- monoclinic Ge2BiSbS5 (Cm): DFT (LDA) unit cell volume (18 atoms) 408.7 Å³
- monoclinic FeCoF6 (P2_1/c): r2SCAN+U unit cell volume 203.5 Å³, number of atoms in the cell 16
- monoclinic Al8AsP3Sb4 (C2): DFT-PBEsol conventional cell volume 793.7 Å³, number of formula units Z 2
- hexagonal ZnV4C2As (P-6m2): DFT (r2SCAN) conventional cell volume (Z = 1) 94.72 Å³
- tetragonal ordered Ni2Ge0.5Si0.5 (P4mm): DFT (r2SCAN) volume of the unit cell (6 atoms) 70.02 Å³
- LaB4C4 (P-6m2): MS2 volume of the conventional unit cell 116.1 Å³, number of atoms in the cell 9
- tetragonal Co2TlBiO6 (P4mm): PBE+U unit cell volume (10 atoms) 135.2 Å³
- hexagonal ZnKP (P6_3/mmc): DFT (r2SCAN) unit-cell volume (Z = 2) 144.8 Å³
- cubic IrTh (Pm-3m): DFT-PBE cell volume 45.74 Å³, number of formula units Z 1
- VRhNi2 (P4/mmm): DFT-PBEsol unit cell volume 46.61 Å³, number of formula units Z 1, volume per atom 11.65 Å³
- ordered Hf0.5Zr0.5O2 (P-4m2): DFT (r2SCAN) volume of the conventional unit cell 67.20 Å³, number of atoms in the cell 6
- monoclinic BeMn16Ca7As16 (Pm): DFT (r2SCAN) cell volume 855.2 Å³, number of formula units Z 1
- tetragonal InCaSr2C (P4/mmm): HSE12s unit cell volume 154.6 Å³, number of atoms in the cell 5
- MnAl5 (Amm2): hybrid DFT (HSE06) unit cell volume 168.0 Å³, number of atoms in the cell 12, volume per atom 14.00 Å³
- rhombohedral RuHgP2 (R3m): SevenNet-l3i5 (machine-learned potential) volume of the unit cell (hexagonal axes) 250.0 Å³, number of atoms in the cell 12, volume per atom 20.84 Å³
- orthorhombic Th2TlSe6 (Immm): r2SCAN+rVV10 volume of the conventional unit cell 512.5 Å³, number of formula units Z 2
- triclinic Ta4CuPr8Li3O24 (P-1): DFT (r2SCAN) unit-cell volume (Z = 1) 514.4 Å³
- orthorhombic CoFe2VN (Pmmm): MACE-MPA-0 (machine-learned potential) volume of the unit cell 53.65 Å³, number of formula units Z 1
- CuPt-ordered InAlP2 (R3m): PET-OMAD-S (machine-learned potential) cell volume (hexagonal axes) 273.8 Å³, number of atoms in the cell 12
- tetragonal NbO2 (I4_1/amd): vdW-DF3-opt2 cell volume (Z = 4) 141.7 Å³, volume per atom 11.81 Å³
- orthorhombic ZnSrO2 (Pnma): DFT (r2SCAN) unit-cell volume (Z = 4) 220.0 Å³
- cubic PtTl2Cl6 (Fm-3m): DFT (r2SCAN) conventional cell volume (Z = 4) 954.0 Å³
- monoclinic MgCaO2 (P2/m): DFT (r2SCAN) unit-cell volume (72 atoms) 910.1 Å³
- triclinic Ti4O7 (P1): r2SCAN+U unit cell volume (22 atoms) 236.5 Å³, volume per atom 10.75 Å³
- trigonal ZnBaO2 (P3_121): DFT-PBEsol volume of the conventional unit cell (Z = 3) 197.4 Å³
- tetragonal Ga3Zn4CuY2 (P-4m2): DFT (r2SCAN) cell volume 175.6 Å³, number of formula units Z 1
- hexagonal AlLa2As3 (P-6m2): DFT-PBE cell volume V 160.2 Å³, number of atoms in the cell 6, volume per atom 26.69 Å³
- trigonal Ba2OSe (P3m1): PBE+D3(BJ) unit cell volume 141.1 Å³, number of atoms in the cell 4
- tetragonal AlBAs2 (P-4m2): PET-OMAD-S+D3(BJ) (machine-learned potential) cell volume V (4 atoms) 70.28 Å³
- monoclinic Ga2IrMg (P2_1/c): DFT (r2SCAN) unit cell volume 263.5 Å³, number of formula units Z 4
- hexagonal NaSb3O9 (P6/mmm): PET-OMat-S (machine-learned potential) volume of the unit cell 192.4 Å³, number of formula units Z 1
- cubic W3FeV4 (Im-3m): PET-OMat-S (machine-learned potential) volume of the unit cell (Z = 2) 224.4 Å³, volume per atom 14.03 Å³